First-principles data

| Compound | Space group | Case | Functional | Result |
|---|---|---|---|---|
| CuCrO₃ | P1̄, triclinic | - | r2SCAN+U | average partial charge on copper by Bader partitioning 1.21 e; average partial charge on chromium by Bader partitioning 2.05 e; average partial charge on oxygen by Bader partitioning -1.09 e |
| cubic Laves phase TaCo₂ | - | - | DFT (r2SCAN) | average partial charge on tantalum by Bader partitioning 0.91 e; average partial charge on cobalt by Bader partitioning -0.45 e |
| Sc₂AlF₉ | P3̄m1, trigonal | holes in the valence band | HSE06 + spin-orbit coupling | thermopower at 900 K for a doping level of 1e+18 cm⁻³ 889 μV K⁻¹; thermopower at 900 K for a doping level of 1e+19 cm⁻³ 691 μV K⁻¹; thermopower at 900 K for a doping level of 1e+20 cm⁻³ 492 μV K⁻¹; thermopower at 900 K for a doping level of 1e+21 cm⁻³ 293 μV K⁻¹ |
| KAu₂PSe₄ | I222, orthorhombic | under 1.5 GPa pressure | DFT (PBEsol) | average volume per atom 25.1 Å³/atom |